At the r²SCAN+U level, BaYPuO6 (space group P-31c, trigonal) shows a principal component of the electric field gradient at the oxygen site of 4.93 ×10²¹ V/m², an oxygen electric field gradient (EFG) asymmetry parameter of 0.11, an O NQCC (absolute value) of 3.05 MHz and a highest ν_NQR(O) of 0.914 MHz.